amorphous Sb30Si10Se60 by r2SCAN (remark: a learned potential made the glass) => total dielectric constant (electronic + ionic) 17.705
SrCrF$_5$ (C2/c) by r2SCAN+U => volume 16 Å3/atom
strontium monogermanide (Pnma) by r2SCAN => CIELAB lightness L* 73, a* coordinate in CIELAB color space -5, b* (CIELAB color) 5, CIE 1976 a,b chroma 7
YRhGaAl4 (P4/mmm) by r2SCAN => real permittivity ε′ at 633 nm 4.8, ε″(633 nm) 21
neodymium aluminum oxide (R$\bar{3}$c) by r2SCAN shifted to the HSE06 gap (remark: 4f levels left out) => E$_{onset}$ (direct absorption, α = 1/μm) 6.07 eV, theoretical optical absorption onset relative to E$_g$ 0.33 eV, E$_{onset}$ (direct absorption, α = 10/μm) 6.87 eV, linear absorption coefficient (direct transitions, 589 nm) 0.00 per μm, ideal solar cell efficiency η (thickness L = 0.5 μm, direct absorption) 0.0 %
Ca$_2$CuAu$_4$Ge$_3$ (P$\bar{4}$m2) by r2SCAN => average Bader charge of Ca 1.47 e, average Bader charge of Cu 0.13 e, average Bader charge of Au -0.87 e, average Bader charge of Ge 0.13 e
yttrium disilicide, (110) surface slab, about 8 Å thick, with lanthanum in place of the outermost yttrium by HSE06 => N(E) within ~0.2 eV of E$_F$ 0.352 states/eV per atom
La$_2$MgRh$_2$ (Immm) by r2SCAN => density of states at the Fermi level 0.73 per eV per atom
BaSn$_3$S$_4$ (Pm) by r2SCAN+rVV10 => energy above the hull (EAH) 43 meV per atom, E$_{coh}$ 4.11 eV per atom, volumetric mass density 4.89 g/cm³, DFT+SOC formation energy -0.984 eV per atom
glassy Sc$_2$O$_3$, C$_{O}$ defect by HSE06 (remark: this method missed its lab check; a learned potential made the glass) => std. dev. over sites, vertical level vs. VBM, +1 → +2 0.30 eV, std. dev. over sites, vertical level vs. VBM, +1 → 0 0.33 eV, std. dev. over sites, vertical level vs. VBM, 0 → +1 0.34 eV, std. dev. over sites, vertical level vs. VBM, -1 → 0 0.34 eV, std. dev. over sites, vertical level vs. VBM, -1 → -2 0.44 eV, std. dev. over sites, vertical level vs. VBM, -2 → -1 0.25 eV
Ce$_3$AlVS$_7$(10$\bar{1}$0) (P6$_3$), S termination above S and Ce by r2SCAN => filled surface-state position with respect to the VB maximum 0.24 eV, unoccupied surface-state position below the conduction band edge 0.36 eV, average surface stress (f$_{xx}$ + f$_{yy}$)/2 (positive in tension) 1.1 N/m
Sr$_2$SnTe$_3$Se (Ama2) by N12 => volume 35 Å3/atom
Ti$_2$Ru$_3$Sb$_2$ (R3m) by r2SCAN => energy above the hull (EAH) 0.0 meV per atom, E$_{coh}$ 5.41 eV per atom, volumetric mass density 9.08 g/cm³, DFT+SOC formation energy -0.640 eV per atom
MgPdF$_6$(01$\bar{1}$2) on SnO$_2$(100) by r2SCAN+rVV10 with HSE06 band edges => E$_v$(film) - E$_v$(substrate) -1.57 eV, E$_c$(film) - E$_c$(substrate) -0.187 eV
TiCoIr$_6$ (P4/mmm) by r2SCAN => density of states at the Fermi level 0.76 per eV per atom
CaMg4Ag2 (P42/mnm) by anisotropic Eliashberg theory in r2SCAN => anisotropic Eliashberg Tc with the r2SCAN functional (incl. SOC correction, if any) 0.0 K